Computed values

cubic LaRh2(111)/monoclinic SnNb2O6(100) interface by r2SCAN+rVV10 → closest atomic contact across the interface 2.34 Å, interface dipole -1.35 eV
Pmmn CuTe(001) on Pnna GeAsSe(001) by r2SCAN+rVV10 → closest atomic contact across the interface 3.71 Å, interface dipole -0.130 eV
hexagonal La(0001)/cubic LaAlO3(110) interface by r2SCAN+rVV10 → closest atomic contact across the interface 2.45 Å, interface dipole 0.30 eV
cubic FeRh(111)/rhombohedral Sb2Te2Se(0001) interface by r2SCAN+rVV10 → closest atomic contact across the interface 2.69 Å, interface dipole 0.52 eV
hexagonal Ti(10-11)/tetragonal PbTiO3(100) interface by r2SCAN+rVV10 → closest atomic contact across the interface 1.96 Å, interface dipole 0.48 eV
C2/m Ni3Sn4(100) on C2/m As2Te3(100) by r2SCAN+rVV10 → closest atomic contact across the interface 2.27 Å, interface dipole -0.18 eV
trigonal AlPO4(10-10)/cubic HfO2(110) interface by r2SCAN+rVV10 → closest atomic contact across the interface 1.70 Å
P6/mmm MgB2(10-10) on P-1 Mg2V2O7(001) by r2SCAN+rVV10 → closest atomic contact across the interface 1.42 Å, interface dipole 0.182 eV
tetragonal BaNb4O6(001)/cubic LaN(100) interface by r2SCAN+rVV10 → closest atomic contact across the interface 2.22 Å, interface dipole 0.66 eV
P63/mmc Mg(10-10) on R3m GeTe(11-20) by r2SCAN+rVV10 → closest atomic contact across the interface 2.66 Å, interface dipole -0.870 eV
cubic YNi2(110)/cubic ZnTe(110) interface by r2SCAN+rVV10 → closest atomic contact across the interface 2.29 Å, interface dipole -0.22 eV
cubic TaC(100)/rhombohedral B6P(10-11) interface by r2SCAN+rVV10 → closest atomic contact across the interface 1.69 Å, interface dipole -2.02 eV
R-3m MoB2(01-12) on P63mc InN(0001)A, fit 2 by r2SCAN+rVV10 → closest atomic contact across the interface 1.41 Å, interface dipole 0.324 eV
orthorhombic CaTi2O4(001)/HfO2(110) [Pca2_1] interface by r2SCAN+rVV10 → closest atomic contact across the interface 1.92 Å, interface dipole 0.41 eV
Pm-3m VTc(100) on I-42d AgAlS2(101) by r2SCAN+rVV10 → closest atomic contact across the interface 2.47 Å, interface dipole -0.247 eV
tetragonal NbP(001)/cubic LaS(100) interface by r2SCAN+rVV10 → closest atomic contact across the interface 2.49 Å, junction contact potential 2.35 eV
trigonal HfTe2(0001)/hexagonal CdBr2(0001) [4H polytype] interface by r2SCAN+rVV10 → closest atomic contact across the interface 3.99 Å, interface dipole 0.0559 eV
hexagonal Hf5Ge3(0001)/hexagonal AlN(10-10) interface by r2SCAN+rVV10 → closest atomic contact across the interface 2.17 Å, interface dipole -0.160 eV
hexagonal Nb3S4(11-20)/monoclinic Ta2O5(110) interface by r2SCAN+rVV10 → closest atomic contact across the interface 2.14 Å, interface dipole 0.72 eV
cubic HfIr3(111)/hexagonal Sc2O2S(0001) interface by r2SCAN+rVV10 → closest atomic contact across the interface 2.12 Å, interface dipole 1.17 eV
cubic Ag(111)/tetragonal YPO4(110) interface by r2SCAN+rVV10 → closest atomic contact across the interface 2.41 Å, interface dipole 0.14 eV
cubic Co(110)/orthorhombic SrN6(011) interface by r2SCAN+rVV10 → closest atomic contact across the interface 1.83 Å, interface dipole -0.21 eV
cubic Pt(111)/orthorhombic Ca2Ge(001) interface by r2SCAN+rVV10 → closest atomic contact across the interface 2.44 Å, interface dipole 3.10 eV
Fm-3m Al(110) on Cmc21 SrBi2Ta2O9(100), fit 2 by r2SCAN+rVV10 → closest atomic contact across the interface 1.77 Å, interface dipole -1.10 eV